With DFT-HSE06, we obtain for a substitutional barium impurity at the hafnium site in amorphous HfSiO (atomic ratio Hf:Si:O = 16.7:16.7:66.7) (remark: this method missed its lab check; a learned potential made the glass) a standard deviation of the vertical -1 → -2 trap level above the valence band edge, taken over sites of 0.21 eV. Calculations on a substitutional vanadium impurity at the silicon site in amorphous SiO (atomic ratio Si:O = 33.3:66.7) with DFT-HSE06 (remark: this method missed its lab check; a learned potential made the glass; HSE06 spreads holes too much in silica) yield a standard deviation of the vertical +1 → 0 trap level above the valence band edge, taken over sites of 0.10 eV, a standard deviation of the vertical 0 → +1 trap level above the valence band edge, taken over sites of 0.06 eV, a standard deviation of the vertical 0 → -1 trap level above the valence band edge, taken over sites of 0.15 eV, a standard deviation of the vertical -1 → 0 trap level above the valence band edge, taken over sites of 0.12 eV and a standard deviation of the vertical -2 → -1 trap level above the valence band edge, taken over sites of 0.51 eV. With DFT-HSE06, we obtain for an oxygen-site vacancy in amorphous SiNO (atomic ratio Si:N:O = 40:40:20) (remark: this method missed its lab check in oxides; a learned potential made the glass) a standard deviation of the vertical +2 → +1 trap level above the valence band edge, taken over sites of 0.45 eV and a standard deviation of the vertical +1 → 0 trap level above the valence band edge, taken over sites of 1.10 eV. With DFT-HSE06, we obtain for a substitutional cobalt impurity at the silicon site in amorphous SiNO (atomic ratio Si:N:O = 36.4:18.2:45.5) (remark: this method missed its lab check in oxides; a learned potential made the glass; HSE06 spreads holes too much in silica; only 3 of 6 sites gave a value) a standard deviation of the vertical -1 → 0 trap level above the valence band edge, taken over sites of 0.30 eV. With DFT-HSE06, we obtain for a substitutional hafnium impurity at the niobium site in amorphous NbO (atomic ratio Nb:O = 28.6:71.4) (remark: this method missed its lab check; a learned potential made the glass) a standard deviation of the vertical 0 → -1 trap level above the valence band edge, taken over sites of 0.29 eV. With DFT-HSE06, we obtain for a nitrogen interstitial in amorphous HfSiNO (atomic ratio Hf:Si:N:O = 18.2:18.2:18.2:45.5) (remark: this method missed its lab check in oxides; a learned potential made the glass; only 2 of 6 sites gave a value) a standard deviation of the vertical -2 → -1 trap level above the valence band edge, taken over sites of 0.02 eV. Calculations on a substitutional zinc impurity at the lanthanum site in amorphous LaSiO (atomic ratio La:Si:O = 18.2:18.2:63.6) with DFT-HSE06 (remark: this method missed its lab check; a learned potential made the glass; only 2 of 6 sites gave a value) yield a standard deviation of the vertical 0 → -1 trap level above the valence band edge, taken over sites of 0.03 eV and a standard deviation of the vertical -1 → 0 trap level above the valence band edge, taken over sites of 0.07 eV. With DFT-HSE06, we obtain for a substitutional europium impurity at the aluminum site in amorphous AlO (atomic ratio Al:O = 40:60) (remark: this method missed its lab check; a learned potential made the glass) a standard deviation of the vertical 0 → -1 trap level above the valence band edge, taken over sites of 0.26 eV and a standard deviation of the vertical -1 → 0 trap level above the valence band edge, taken over sites of 0.21 eV. With DFT-HSE06, we obtain for interstitial O in amorphous In2O3 (remark: this method missed its lab check; a learned potential made the glass) a standard deviation of the vertical -2 → -1 trap level above the valence band edge, taken over sites of 0.15 eV. With DFT-HSE06, we obtain for a substitutional indium impurity at the aluminum site in amorphous ZrAlO (atomic ratio Zr:Al:O = 18.2:18.2:63.6) (remark: this method missed its lab check; a learned potential made the glass; only 3 of 6 sites gave a value) a standard deviation of the vertical +1 → 0 trap level above the valence band edge, taken over sites of 0.26 eV and a standard deviation of the vertical -1 → -2 trap level above the valence band edge, taken over sites of 0.26 eV. With DFT-HSE06, we obtain for a substitutional chromium impurity at the aluminum site in amorphous AlSiO (atomic ratio Al:Si:O = 25:12.5:62.5) (remark: this method missed its lab check; a learned potential made the glass; HSE06 spreads holes too much in silica; often inside a band) a standard deviation of the vertical 0 → +1 trap level above the valence band edge, taken over sites of 0.37 eV. Calculations on interstitial Cl in amorphous ZrSiO4 with DFT-HSE06 (remark: this method missed its lab check; a learned potential made the glass; only 3 of 6 sites gave a value; often inside a band) yield a standard deviation of the vertical 0 → +1 trap level above the valence band edge, taken over sites of 0.15 eV.